{"compound": "tetragonal titanium niobium gold carbide Ti₂NbAuC", "space_group": "P4/mmm", "method": "DFT-r2SCAN", "mean ε2 over 800–2500 nm (interband only, no Drude term)": 25}
{"compound": "NbRhIrPt", "space_group": "Pmmm", "method": "DFT-r2SCAN", "mean ε2 over 800–2500 nm (interband only, no Drude term)": 34}
{"compound": "tetragonal Ca-Ag-Al compound Ca₂AgAl₇", "space_group": "P4̄m2", "method": "DFT-r2SCAN", "mean ε2 over 800–2500 nm (interband only, no Drude term)": 32}
{"compound": "hexagonal scandium ruthenium arsenide ScRuAs", "space_group": "P6̄2m", "method": "DFT-r2SCAN", "mean ε2 over 800–2500 nm (interband only, no Drude term)": 13}